Simulation summary

## In(OH)S in Cmc21
HSE06+D3 results
net magnetic moment: 0.00 μB/formula unit

## Hf3Se in Cmcm
r2SCAN results
net magnetic moment: 0.00 μB/formula unit

## monoclinic Mn3Fe4Co in C2/m, #12
PBEsol results
remark: another spin order may be lower
net magnetic moment: 13.57 μB/formula unit

## triclinic Sm3AuO6 in P-1, #2
r2SCAN results
remark: 4f moments left out
net magnetic moment: 0.00 μB/formula unit